We ran r²SCAN on monoclinic GeInPd2 (P21/m) and found that its electrons per atom (filled shells, Pd 4d) is 9.3, its band centre from the Fermi level (filled shells, Pd 4d) is -3.68 eV, its electrons per atom (filled shells, In 5s) is 1.2, its band centre from the Fermi level (filled shells, In 5s) is -5.51 eV, its electrons per atom (filled shells, In 5p) is 1.8 and its band centre from the Fermi level (filled shells, In 5p) is -3.19 eV.
When monoclinic Ba2Cu2O10PtSrY2 (C2/m) (absolute temperature 600 K) is calculated with r²SCAN, the lattice thermal conductivity within one 100 nm grain (a) is 1.8 W/(m K), the lattice thermal conductivity within one 100 nm grain (b) is 2.1 W/(m K) and the lattice thermal conductivity within one 100 nm grain (c) is 1.7 W/(m K).
When hexagonal Mn4N3Zn (P63/mmc) is calculated with r²SCAN, the resistivity times mean free path along worst axis is 41.1 ×10⁻¹⁶ Ω m².
When tetragonal CuGaGeZr (P4/nmm) is calculated with r²SCAN, the interband ε2 (0.5 eV) is 53, the interband ε2 (0.75 eV) is 47, the interband ε2 (1 eV) is 22, the interband ε2 (1.25 eV) is 19, the interband ε2 (1.5 eV) is 18 and the interband ε2 (2 eV) is 13.
When tetragonal Cd3S4Sn (I-42m) (at the lattice parameters of Cd3SnSe4) is calculated with DD-RSH-CAM, the theoretical smallest direct gap is 2.721 eV.
When orthorhombic Au2PtTi (Cmcm) is calculated with SOGGA11, the formation energy is -0.50 eV per atom.
We ran r²SCAN on a complex of a native Ga interstitial and Sc replacing Ga in gallium(III) nitride (remark: Sc_Ga–Ga_i(+1) has rearranged away from the named sites; the host may rearrange around Sc_Ga–Ga_i(-1)) and found that its transition level above valence band (+1/-1) is 2.38 eV.
We ran r2SCAN with HSE06 band edges on Ti replacing Ta in triclinic Bi4O11Ta2 (P-1) (lattice site 2i, frac. coords [0.42, 0.7, 0.69]) and found that its unpaired electrons (charge -1) is 0.00 and its unpaired electrons (charge -2) is 1.